| crystal | space group | theory | result |
|---|---|---|---|
| Cu₂MnGaTe₄ | I4̄2m | r²SCAN+rVV10 | Ga 4p electron count per atom (filled states) 1.9; Te 5s electron count per atom (filled states) 1.8; EF-referenced center of mass of the occupied Te 5s partial DOS -11.36 eV; Te 5p electron count per atom (filled states) 4.6; EF-referenced center of mass of the occupied Te 5p partial DOS -2.85 eV |
| K2PbCu(NO2)6 | Fmmm | r²SCAN+U | net magnetization 0.00 μB/atom |
| Ni₃Sn₄ | C2/m | rVV10 | C33 150 GPa; C44 55.0 GPa; C66 41.6 GPa |
| WMoTe₂Se₂ | P3̄m1 | r²SCAN + SOC | VB spin splitting 0.00 meV; α (VB spin splitting) 0.00 eV Å; SOC-induced conduction-band spin splitting 0.00 meV; k-linear conduction-band spin-splitting coefficient 0.00 eV Å |
| CeIr₂Si | I4₁/amd | r2SCAN | real part of the dielectric constant at a wavelength of 633 nm 8.6; dielectric loss factor ε″ at 633 nm wavelength 26 |
| Ca₃In₂Sb₄ | Pnnm | HSE06 | calculated smallest direct gap 0.45 eV; bandgap calculated with spin–orbit coupling (SOC) 0.24 eV; calculated lowest direct bandgap including spin-orbit interaction 0.24 eV |
| Bi₂Sn₃Se₆ | R3̄m | HSE06 + SOC | intrinsic conductivity per unit relaxation time (σ/τ) at T = 300 K 0.47 ×10¹⁸ per Ω m s; intrinsic conductivity per unit relaxation time (σ/τ) at T = 600 K 2.3 ×10¹⁸ per Ω m s; intrinsic conductivity per unit relaxation time (σ/τ) at T = 900 K 4.8 ×10¹⁸ per Ω m s |
| Fr₂KMoCl₆ | Fm3̄m | r²SCAN+U+rVV10 | shortest Mo–Cl distance 2.47 Å; shortest K–Cl distance 2.93 Å; shortest Fr–Cl distance 3.83 Å |
| SnSb₂Te₄/BiBrTe van der Waals heterostructure | - | r²SCAN+rVV10 | Eb 13.1 meV Å⁻²; vdW gap width 3.63 Å; dipole-induced potential step at the interface 0.00204 eV |
| LiBeSb | P63mc | HSE06 + SOC | undoped a-axis Seebeck coefficient at 600 K -368 uV/K; undoped a-axis Seebeck coefficient at 900 K -268 uV/K; c-axis Seebeck coefficient αc (undoped, T = 600 K) 778 uV/K; c-axis Seebeck coefficient αc (undoped, T = 900 K) 507 uV/K |
| Nb₄O₅ (101) on HfTe₅ (010) | - | r²SCAN+rVV10 | interface separation energy 1.04 J m⁻²; shortest interatomic distance across the interface 2.70 Å; contact potential difference Φ(film) − Φ(substrate) -1.22 eV |
| Cs₃AuGe₄ | Pmmn | r²SCAN shifted to the HSE06 gap | refractive index along the a axis at 589 nm 3.08; refractive index for 589 nm light polarised parallel to the b-axis 3.07; nc(589 nm) 4.02 |